DFT results

SG4 run on Ta2VSi2Ge (space group Cmmm) finished: E_form = -0.31 eV/atom
LDA run on Sc3InGaN5 (space group Imm2) (remark: doubtful: it includes the strain energy of another functional's geometry) finished: E_form = -1.41 eV/atom
r²SCAN run on NaMnTiS4 (space group P2/m) finished: E_form = -1.28 eV/atom
r2SCAN+U run on Tl2SrUBr8 (space group P-1) finished: E_form = -1.59 eV/atom
GGA-PBEsol run on Y2Si3 (space group Fdd2) finished: E_form = -0.72 eV/atom
r²SCAN run on CaHf2F11 (space group Ibam) finished: E_form = -3.75 eV/atom
r²SCAN run on ScMg4Pd15 (space group P4/mmm) finished: E_form = -0.54 eV/atom
r2SCAN+U run on Cu4PtO5 (space group P2/m) finished: E_form = -0.77 eV/atom
rev-vdW-DF2 run on AsFCl2 (space group Cm) finished: E_form = -1.24 eV/atom
r²SCAN run on RbHg2InF8 (space group P-1) finished: E_form = -2.21 eV/atom
r²SCAN run on LaZr2Ag (space group P4mm) finished: E_form = -0.03 eV/atom
MACE-MPA-0 (machine-learned potential) run on SnC2N2S2 (space group P-1) (remark: doubtful: it includes the strain energy of another functional's geometry) finished: E_form = 0.08 eV/atom
r²SCAN run on Rh2SiAs (space group Pmn21) finished: E_form = -0.71 eV/atom
HSE06 run on MoAl5 (space group P6322) finished: E_form = -0.28 eV/atom
r²SCAN run on YMgZn17 (space group R3m) finished: E_form = -0.15 eV/atom
r²SCAN run on Y3Ru2Pt (space group P4/mmm) finished: E_form = -0.67 eV/atom